1. Ba2NiO4 (I4/mmm): r2SCAN+U elastic constant (C11) 170 GPa, elastic constant (C12) 70.6 GPa, elastic constant (C13) 51.0 GPa, elastic constant (C33) 165 GPa, elastic constant (C44) 34.2 GPa, elastic constant (C66) 64.2 GPa
2. Sr3LaP3 (P213): r2SCAN+rVV10 elastic constant (C11) 102 GPa, elastic constant (C12) 21.0 GPa, elastic constant (C44) 23.8 GPa
3. NbAuS2 (P-6m2): r²SCAN elastic constant (C11) 162 GPa, elastic constant (C12) 46.3 GPa, elastic constant (C13) 80.0 GPa, elastic constant (C33) 403 GPa, elastic constant (C44) 25.7 GPa
4. ZnSrF4 (P2_1/c): r²SCAN elastic constant (C44) 33.8 GPa, elastic constant (C55) 31.3 GPa, elastic constant (C66) 40.2 GPa, elastic constant (C15) 0.9 GPa, elastic constant (C25) -3.3 GPa, elastic constant (C35) 15.5 GPa